DFT results

With r²SCAN, we obtain for CuAuAl2 intermetallic (Pmm2) a width of hyperbolic range of 0.00 eV and a mean interband ε2 from 800 to 2500 nm of 52. With r²SCAN, we obtain for RuIrO4 (I41md) a width of hyperbolic range of 0.00 eV and a mean interband ε2 from 800 to 2500 nm of 23. With r²SCAN, we obtain for MgAuZn2 intermetallic (I-4m2) a width of hyperbolic range of 0.00 eV and a mean interband ε2 from 800 to 2500 nm of 65. With r²SCAN, we obtain for the rhodium silver boride Rh2AgB (P-3m1) a width of hyperbolic range of 0.00 eV and a mean interband ε2 from 800 to 2500 nm of 28. Calculations on Mg3Pt2Ga3 intermetallic (Cmcm) with r²SCAN yield a width of hyperbolic range of 0.00 eV and a mean interband ε2 from 800 to 2500 nm of 55. Calculations on TaNb6Pd intermetallic (I4/mmm) with r²SCAN yield a width of hyperbolic range of 0.00 eV and a mean interband ε2 from 800 to 2500 nm of 83. Calculations on ScCu5 intermetallic (P6/mmm) with r²SCAN yield a width of hyperbolic range of 0.00 eV and a mean interband ε2 from 800 to 2500 nm of 40. With r²SCAN, we obtain for La2AgAu3In4 intermetallic (P-4m2) a width of hyperbolic range of 0.00 eV and a mean interband ε2 from 800 to 2500 nm of 27. Calculations on the copper gallium germanide Cu3GaGe (Pmmn) with r²SCAN yield a width of hyperbolic range of 0.00 eV and a mean interband ε2 from 800 to 2500 nm of 46. Calculations on MoCrRh6 intermetallic (P4/mmm) with r²SCAN yield a width of hyperbolic range of 0.00 eV and a mean interband ε2 from 800 to 2500 nm of 68. Calculations on Ra5HO4 (C2/m) with r²SCAN yield a width of hyperbolic range of 0.00 eV and a mean interband ε2 from 800 to 2500 nm of 2.2. With r²SCAN, we obtain for V4W3Rh intermetallic (Pmmm) a width of hyperbolic range of 0.00 eV and a mean interband ε2 from 800 to 2500 nm of 63.